Calculated properties

rhombohedral InGaZnO4(11-20) with an orthorhombic W2C(010) overlayer
functional: r2SCAN+rVV10
remark: this method failed a lab check: work of separation
separation work: 2.74 J/m2

fcc Ag(111) with a body-centered tetragonal In(101) overlayer
functional: r2SCAN+rVV10
separation work: 1.55 J/m2
shortest interatomic distance across the interface: 2.74 angstrom
ΔΦ (In relative to Ag): -0.487 eV

orthorhombic GeS(001) with a TiSi2(010) [Cmcm] overlayer
functional: r2SCAN+rVV10
remark: this method failed a lab check: work of separation
separation work: 1.98 J/m2

hexagonal Si3N4(10-10) with a perovskite LaRhO3(001) overlayer
functional: r2SCAN+rVV10
separation work: 2.21 J/m2
shortest interatomic distance across the interface: 1.42 angstrom
interface dipole potential step ΔV: -1.54 eV

hexagonal Dy(10-11) with an orthorhombic Zr3AlN(001) overlayer
functional: r2SCAN+rVV10
separation work: 2.62 J/m2
shortest interatomic distance across the interface: 2.96 angstrom
ΔΦ (Zr3AlN relative to Dy): 0.64 eV

Fm-3m TaC(100) on Pnma NiSi(111)
functional: r2SCAN+rVV10
separation work: 2.49 J/m2
shortest interatomic distance across the interface: 1.89 angstrom
ΔΦ (TaC relative to NiSi): -1.13 eV

orthorhombic Sb2Se3(100) with a tetragonal InGaAs2(100) [zincblende (110)] overlayer
functional: r2SCAN+rVV10
separation work: 0.356 J/m2
shortest interatomic distance across the interface: 2.87 angstrom
interface dipole potential step ΔV: 0.626 eV

orthorhombic InVO4(010) with a TiO2(110) [P4_2/mnm] overlayer
functional: r2SCAN+rVV10
separation work: 0.617 J/m2
shortest interatomic distance across the interface: 2.06 angstrom
interface dipole potential step ΔV: 0.298 eV

rhombohedral LaAlO3(0001) with a hexagonal BeO(0001)A overlayer
functional: r2SCAN+rVV10
separation work: 1.87 J/m2
shortest interatomic distance across the interface: 1.63 angstrom
interface dipole potential step ΔV: 0.745 eV

hexagonal Ru(0001) with a fcc Ag(111) overlayer, coincidence cell 4
functional: r2SCAN+rVV10
separation work: 3.05 J/m2
shortest interatomic distance across the interface: 2.67 angstrom
ΔΦ (Ag relative to Ru): -0.535 eV

C2/m TaSb2(10-1) on I4/mcm SrS2(100)
functional: r2SCAN+rVV10
remark: this method failed a lab check: work of separation
separation work: 0.68 J/m2

tetragonal Ba4As2O(001) with a cubic Fe(110) overlayer
functional: r2SCAN+rVV10
remark: this method failed a lab check: work of separation
separation work: 1.39 J/m2